First-principles data

Task: estimate the r2SCAN+D3(BJ) result for monoclinic Cs5H4Br (C2/m).
Answer: cell volume V 703.3 Å³ and number of atoms in the cell 20

Task: estimate the r2SCAN+rVV10 result for Y2HfSiO7 (Cm).
Answer: conventional cell volume (22 atoms) 315.8 Å³

Q: What does DFT-r2SCAN give for orthorhombic Hf2CuYN4 (Cmcm)?
A: The volume of the unit cell is 384.2 Å³ and the number of atoms in the cell is 32.

Q: What does DFT-r2SCAN give for tetragonal Pb2Pt5Sc (I4/mmm)?
A: The unit-cell volume is 331.4 Å³ and the number of formula units Z is 2.

Q: What does HISS give for orthorhombic NiNb2 (Fmmm)?
A: The volume of the unit cell is 181.8 Å³ and the number of formula units Z is 4.

Task: estimate the DFT-r2SCAN result for NbMoW10 (P-1).
Answer: unit cell volume 192.3 Å³ and number of atoms in the cell 12

Task: estimate the DFT-r2SCAN result for trigonal Cd2MgSe3 (P3m1).
Answer: unit cell volume (6 atoms) 167.9 Å³ and volume per atom 27.98 Å³

Q: What does PET-OMat-S (machine-learned potential) give for In2GaNAs2 (P3m1)?
A: The cell volume (6 atoms) is 136.8 Å³.

Task: estimate the r2SCAN+rVV10 result for SrEuCl4 (P4/mmm).
Answer: unit-cell volume (Z = 1) 166.0 Å³

Q: What does DFT (LDA) give for rhombohedral Li2Rb2AsBr (R3m)?
A: The volume of the unit cell (hexagonal axes, 18 atoms) is 609.4 Å³.

Q: What does PET-OMat-S (machine-learned potential) give for monoclinic In2CuPd6 (C2/m)?
A: The unit cell volume is 289.4 Å³, the number of formula units Z is 2 and the volume per atom is 16.08 Å³.

Task: estimate the DFT-r2SCAN result for hexagonal AuHf5Sb3 (P63/mcm).
Answer: unit cell volume (Z = 2) 375.3 Å³

Q: What does DFT-r2SCAN give for hexagonal Zr4N3S (P63/mmc)?
A: The volume of the unit cell (Z = 2) is 214.7 Å³.

Q: What does MACE-MPA-0 (machine-learned potential) give for RhPdIn2 (Fm-3m)?
A: The unit-cell volume (16 atoms) is 278.3 Å³ and the volume per atom is 17.39 Å³.

Task: estimate the DFT-PBEsol result for orthorhombic Ge5Sn3 (Pmm2).
Answer: volume of the conventional unit cell 216.5 Å³ and number of formula units Z 1

Task: estimate the HISS result for monoclinic CoAl7MoRu2 (Cm).
Answer: volume of the conventional unit cell 306.3 Å³ and number of formula units Z 2

Task: estimate the MACE-MPA-0+D3(BJ) (machine-learned potential) result for orthorhombic Au2CsP (Cmcm).
Answer: unit cell volume (16 atoms) 503.8 Å³ and volume per atom 31.49 Å³

Task: estimate the DFT-PBEsol result for PdPt5CoAl2 (Fmm2).
Answer: unit cell volume 505.4 Å³, number of atoms in the cell 36 and volume per atom 14.04 Å³

Q: What does PBE+U give for O'3-sodium nickel oxide (C2/m)?
A: The unit cell volume (Z = 2) is 83.92 Å³ and the volume per atom is 10.49 Å³.

Q: What does DFT-r2SCAN give for tetragonal Sn2Mn2Sr (I4/mmm)?
A: The unit-cell volume is 250.4 Å³ and the number of formula units Z is 2.

Task: estimate the MACE-MPA-0 (machine-learned potential) result for rhombohedral InScN2 (R-3m).
Answer: unit cell volume (hexagonal axes) 146.0 Å³ and number of formula units Z 3

Task: estimate the MS-PBEl result for cubic Os2TiGe (Fm-3m).
Answer: unit cell volume (Z = 4) 224.1 Å³

Task: estimate the DFT (LDA) result for tetragonal YSbTe (P4/nmm).
Answer: unit-cell volume 158.7 Å³ and number of atoms in the cell 6

Task: estimate the PET-OMat-S (machine-learned potential) result for rhombohedral FePt (iron platinum) (R-3m).
Answer: conventional cell volume (hexagonal axes) 84.39 Å³ and number of formula units Z 3